K₂CuBrCl₆ (space group I4/mmm) was studied in PBEsol, where its unit cell volume (20 atoms) equals 549.1 Å³ and its volume per atom equals 27.46 Å³. Within r2SCAN, Hf₂NiAu₃Al₂ (space group P3m1) is found to have a cell volume V (8 atoms) of 137.5 Å³ and a volume per atom of 17.19 Å³. Y2Ti2O7 (space group P-1) was studied in r2SCAN, where its unit cell volume equals 528.4 Å³ and its number of atoms in the cell equals 44. Y₂W₂O₇ (space group C2) was studied in r2SCAN+U, where its cell volume V equals 547.4 Å³, its number of atoms in the cell equals 44 and its volume per atom equals 12.44 Å³. Within PBEsol, Ti₄IrNi₃ (space group R-3m) is found to have a unit cell volume (hexagonal axes, Z = 3) of 323.8 Å³. ε-tantalum nitride (space group P-62m) was studied in LDA, where its volume of the unit cell equals 66.02 Å³ and its number of atoms in the cell equals 6. Within PBEsol, BaCaPd₂Si₂ (space group Pmm2) is found to have a cell volume of 138.8 Å³ and a number of atoms in the cell of 6. C₂H₄N₂Te₂ (space group P2₁/c) was studied in r2SCAN+D3(BJ), where its unit-cell volume equals 319.3 Å³, its number of formula units Z equals 2 and its volume per atom equals 15.96 Å³. Within PET-OMat-S (machine-learned potential), HfV₂WN₂ (space group P4mm) is found to have a cell volume (6 atoms) of 71.31 Å³. Within rMS-RPBEl, La₂W (space group I4/mmm) is found to have a volume of the conventional unit cell of 177.5 Å³ and a number of formula units Z of 2. WO3 (space group P21/c) was studied in r2SCAN, where its volume of the conventional unit cell (16 atoms) equals 212.5 Å³. Within r2SCAN+rVV10, Ac2TeS2 (space group P-3m1) is found to have a conventional cell volume of 165.5 Å³ and a number of atoms in the cell of 5.